{"compound": "amorphous Ti39Ga31Nb20Al10 oxide", "method": "r2SCAN with HSE06's shift", "remark": "a learned potential made the glass", "calculated optical band gap (Tauc) [eV]": 4.115, "index of refraction at 633 nm": 2.173}
{"compound": "amorphous Ta54Nb27Ge19 oxide", "method": "r2SCAN with HSE06's shift", "remark": "a learned potential made the glass", "calculated optical band gap (Tauc) [eV]": 4.449, "index of refraction at 633 nm": 2.072}
{"compound": "non-crystalline Ge₃Se₂S₅", "method": "r2SCAN with HSE06's shift", "remark": "a learned potential made the glass; this method failed a lab check: Tauc gap, between like materials", "calculated optical band gap (Tauc) [eV]": 1.98}
{"compound": "amorphous As8Se86S6", "method": "r2SCAN with HSE06's shift", "remark": "a learned potential made the glass; this method failed a lab check: Tauc gap, between like materials", "calculated optical band gap (Tauc) [eV]": 1.498}
{"compound": "non-crystalline Hf₃₀.₅Al₅.₄O₅₄.₅N₉.₆", "method": "r2SCAN with HSE06's shift", "remark": "a learned potential made the glass", "calculated optical band gap (Tauc) [eV]": 4.300, "index of refraction at 633 nm": 2.154}
{"compound": "non-crystalline Se-Ge (18 at.% Ge, balance Se)", "method": "r2SCAN with HSE06's shift", "remark": "a learned potential made the glass; this method failed a lab check: Tauc gap, between like materials", "calculated optical band gap (Tauc) [eV]": 1.705}
{"compound": "non-crystalline zirconium silicon lanthanum oxide (Zr₀.₅₉Si₀.₃₁La₀.₁O₁.₉₅)", "method": "r2SCAN with HSE06's shift", "remark": "a learned potential made the glass", "calculated optical band gap (Tauc) [eV]": 5.413, "index of refraction at 633 nm": 1.969}
{"compound": "a-HfZrScOx (Hf:Zr:Sc = 57:37:6)", "method": "r2SCAN with HSE06's shift", "remark": "a learned potential made the glass", "calculated optical band gap (Tauc) [eV]": 5.337, "index of refraction at 633 nm": 2.110}
{"compound": "non-crystalline Zr₂₀.₁Y₁₂.₅Hf₅.₃O₄₇.₂N₁₄.₉", "method": "r2SCAN with HSE06's shift", "remark": "a learned potential made the glass", "calculated optical band gap (Tauc) [eV]": 3.636, "index of refraction at 633 nm": 2.266}
{"compound": "amorphous Ge15P6Te79", "method": "r2SCAN with HSE06's shift", "remark": "a learned potential made the glass; this method failed a lab check: Tauc gap, between like materials", "calculated optical band gap (Tauc) [eV]": 0.586}
{"compound": "non-crystalline aluminum boron phosphorus oxide (Al₀.₅₂B₀.₃₅P₀.₁₃O₁.₆₃)", "method": "r2SCAN with HSE06's shift", "remark": "a learned potential made the glass", "calculated optical band gap (Tauc) [eV]": 6.746, "index of refraction at 633 nm": 1.541}
{"compound": "non-crystalline Si₂₅.₉B₈.₉Al₂.₂O₅₂.₃N₁₀.₇", "method": "r2SCAN with HSE06's shift", "remark": "a learned potential made the glass", "calculated optical band gap (Tauc) [eV]": 6.15, "index of refraction at 633 nm": 1.552}
{"compound": "non-crystalline tantalum tellurium oxide (Ta₀.₅₁Te₀.₄₉O₂.₂₅₅)", "method": "r2SCAN with HSE06's shift", "remark": "a learned potential made the glass", "calculated optical band gap (Tauc) [eV]": 3.906, "index of refraction at 633 nm": 2.148}
{"compound": "amorphous Bi36Si26Te38 oxide", "method": "r2SCAN with HSE06's shift", "remark": "a learned potential made the glass", "calculated optical band gap (Tauc) [eV]": 3.842, "index of refraction at 633 nm": 2.069}
{"compound": "amorphous As43Sb19Se38", "method": "r2SCAN with HSE06's shift", "remark": "a learned potential made the glass; this method failed a lab check: Tauc gap, between like materials", "calculated optical band gap (Tauc) [eV]": 1.108}